Crystal, Symmetry, Case, Theory, Remark, Result
Ba-Au-Ga-Sn compound Ba2Au3GaSn4, "P-4m2, No. 115", -, r2SCAN, -, Ba 5d partial density of states at the Fermi level per eV per Ba atom 0.38; Au 5d partial density of states at the Fermi level per eV per Au atom 0.11; Ga 4s partial density of states at the Fermi level per eV per Ga atom 0.099; Ga 4p partial density of states at the Fermi level per eV per Ga atom 0.22; Sn 5s partial density of states at the Fermi level per eV per Sn atom 0.051; Sn 5p partial density of states at the Fermi level per eV per Sn atom 0.49
ordered Hf0.5Zr0.5Mo2, "F-43m, No. 216", -, r2SCAN, "metallic, and in good metals electrons carry most of the heat", "κ_e (Wiedemann–Franz, 300 K) 58 W m-1 K-1; bulk-to-shear modulus ratio 3.04; compressional wave velocity 5.38 km/s; shear sound velocity 2.57 km/s; mean sound velocity v_m 2.89 km/s; Debye temperature 328 K; κ_min 0.85 W m-1 K-1"
BiFeO3, Pm, -, HSE06, -, computed direct band gap 3.50 eV; computed band-gap energy (incl. SOC) 2.81 eV
KLaP4O12, "P21, No. 4", -, r2SCAN, -, "largest thickness-shear coupling k² 1.3 %; largest thin-film piezoelectric coefficient e_31,f 0.23 C/m²; maximum harvesting FOM (e_31,f)²/(ε_0ε_r) 0.84 GPa"
Fm-3m LaH2(111) on Fm-3m Al(110), -, -, r²SCAN+rVV10, -, work of separation 1.39 J/m²; shortest interfacial contact distance 1.88 Å; contact potential -1.69 eV
SrSi2B2O8, Pnma, at 300 K, r2SCAN, -, frequency ω at which the normalized cumulative κ_L reaches 50% 69 cm^-1; frequency ω at which the normalized cumulative κ_L reaches 90% 312 cm^-1
LuPd2Sb (lutetium palladium antimonide), "Fm-3m, No. 225", -, mBEEF, -, atomic volume 18 A^3/atom
La2Se3 (lanthanum selenide), "R-3c, No. 167", -, PBEsol, without LO-TO splitting, highest phonon wavenumber at q = 0 (without LO–TO splitting) 176 cm^-1
GaTaO2 (gallium tantalum oxide), "Pmma, No. 51", -, r2SCAN, -, atomic volume 15 A^3/atom
Y5SiBi4, "I4/m, No. 87", -, r²SCAN+rVV10, -, elastic stiffness constant C16 20.4 GPa
Y2CdGe2, P4/mbm, -, HSE06+SOC, -, Seebeck coefficient S of the undoped material at room temperature -1 μV/K; Seebeck coefficient S of the undoped material at 600 K 1 μV/K; Seebeck coefficient S of the undoped material at 900 K 4 μV/K
Sc4SbP2, "Cmcm, No. 63", -, r2SCAN, -, interband ε_2 at 3 eV 12; interband ε_2 at 5 eV 8.6
Hf-Pd-Ga compound Hf4PdGa, "P4/mcc, No. 124", -, r2SCAN, -, magnetic moment 0.0 μ_B/atom
AgHg(SO4)2, "C2/m, No. 12", -, r2SCAN, -, m*_DOS (electrons) 12 mₑ; effective density of states in the conduction band at room temperature 1.1e+21 cm⁻³; E(next same-spin CB) − E(lowest CB) 1.85 eV; effective mass of holes 2.4 mₑ; hole density-of-states effective mass 2.7 mₑ; effective density of states for holes at room temperature 1.1e+20 cm⁻³
"K0.5Ag0.5Nb0.75Sb0.25O3/KNb0.25Ta0.75O3 interface, coherently strained to (001)-oriented KTaO3", -, -, a dielectric-dependent hybrid+SOC, -, valence band step from KNb0.25Ta0.75O3 to K0.5Ag0.5Nb0.75Sb0.25O3 0.195 eV; computed E_g(K0.5Ag0.5Nb0.75Sb0.25O3) 2.959 eV; computed E_g(KNb0.25Ta0.75O3) 3.451 eV
Cu2TaS4 (copper tantalum sulfide), "P-42m, No. 111", -, r²SCAN+rVV10, -, magnetization 0.070 T; spin polarization P at the Fermi energy -53 %
La-Co-Zn compound La2Co2Zn, "C2/c, No. 15", -, r2SCAN, -, formation energy 0.0 eV/atom
Pt-Cu-Ga compound Pt6CuGa2, "P42/mnm, No. 136", -, r2SCAN, -, reflectivity at 450 nm 54 %; reflectivity at 550 nm 60 %; reflectivity at 633 nm 64 %; reflectivity at 650 nm 65 %
Y-Co-Cu compound Y2Co2Cu, "C2/c, No. 15", -, r²SCAN+SOC, -, Y orbital magnetic moment (spin quantization axis along b) 0.000 μB; Co orbital magnetic moment (spin quantization axis along b) 0.061 μB
K2U3Te4O18, "P-1, No. 2", -, r2SCAN, -, bulk-to-shear modulus ratio 1.45; compressional wave velocity 3.66 km/s; shear sound velocity 2.19 km/s; mean sound velocity v_m 2.43 km/s; Debye temperature 287 K; κ_min 0.70 W m-1 K-1
Cr-Mn-Ni compound CrMn2Ni, "Fm-3m, No. 225", -, PET-OMat-S (machine-learned potential), doubtful: the cell is unstable against strain in DFT, B_0 137 GPa
FeSnOS, "P4/nmm, No. 129", -, r2SCAN, -, magnitude of the O quadrupole coupling constant 2.29 MHz; highest ν_NQR(O) 0.687 MHz
NaLiCuBr3 (sodium lithium copper bromide), "P21/m, No. 11", -, r2SCAN, -, m*_DOS (electrons) 0.42 mₑ; effective density of states in the conduction band at room temperature 6.9e+18 cm⁻³; spacing of the two lowest CBs 1.90 eV; effective mass of holes 3.6 mₑ; hole density-of-states effective mass 7.2 mₑ; effective density of states for holes at room temperature 4.8e+20 cm⁻³
Ba2SrZn2, Cmmm, -, r2SCAN, -, average QTAIM charge of Ba 0.98 e; average QTAIM charge of Sr -0.04 e; average QTAIM charge of Zn -0.96 e